DFT results

Crystal; Symmetry; Case; Theory; Remark; Result
TiCuZnSn; Pmmm; -; PBEsol; -; lowest zone-center optical phonon frequency (negative if imaginary) 84.10 cm-1
Co12Ge4C; P4/mmm; -; r²SCAN; -; "Js 0.88 T; spin polarization ratio at the Fermi level -41 %"
MgSi23; Pm-3n; T/K = 300; r²SCAN; -; "Λ_median of heat-carrying phonons 74 nm; median heat-carrier speed 4.1 km/s; median lifetime of heat-carrying phonons 25 ps"
CaSi(BO3)2; R-3; Li_Ca center; r²SCAN with HSE06 band edges; further charges may be stable; "number of unpaired electrons per defect of charge 0 1; number of unpaired electrons per defect of charge -1 0.00"
La2MnIr4Si3; P-4m2; -; r²SCAN; -; density of states at the Fermi energy 0.53 per eV per atom
CaYIr4Ge4; P4/mmm; -; r²SCAN; -; "real part of the dielectric function at 633 nm 3.5; absorptive part ε2 of the complex permittivity for 633 nm light 15"
MgHf2C(11-20) slab; R-3m; t_film = 9.8 Å; LDA; doubtful: it includes the strain energy of another functional's geometry; specific surface energy 2.3 J m⁻²
CuAgB2Se4; I-4; -; PBEsol; doubtful: the cell and its end members may not have kept one structure; enthalpy of mixing ΔH_mix from the I-42d end members CuBSe2 and AgBSe2 21.72 meV per atom
MgZn6O7; Cm; H_i^{0} center, simulation box of 28 atoms; PBEsol; -; "calculated largest Eg near the Fermi energy 0.804 eV; calculated HOMO-LUMO energy gap ΔEHL 0.000 eV"
Ba4IrAg; C2/c; -; r²SCAN; -; "electric field gradient Vzz at Ag -1.23 ×10²¹ V/m²; Ag quadrupolar asymmetry parameter ηQ 0.78"
Mn4PAs3; Pm; uniaxial strain ε = +3.6% along [001]; PBEsol; -; "a 5.291 Å; unit-cell edge length b 3.253 Å; lattice parameter c 6.137 Å; density 7.474 g cm⁻³; nearest-neighbor distance averaged over all atoms 2.318 Å; distance from phosphorus to the closest atom in its first coordination shell 2.246 Å"
LuSc2N; P63/mmc; (10-10) surface; r²SCAN; -; specific surface energy 1.5 J m⁻²
Ir3PtGe4; P4/mmm; -; MS1; doubtful: it includes the strain energy of another functional's geometry; ΔEf 0.0 eV per atom
wolframite-type ScNbO4; -; -; r²SCAN with independent particles and HSE06's gap, at 589 nm; -; "refractive-index anisotropy Δn at 589 nm (when below the direct energy gap) 0.117; index of refraction at λ = 589 nm (if hν is below the direct bandgap) 2.21"
NiIrO4; I4_1md; -; r²SCAN; -; average volume per atom 10 Å3/atom
L10 MnPd; -; -; r²SCAN+rVV10; -; net magnetic moment μ 0.0 μ_B/atom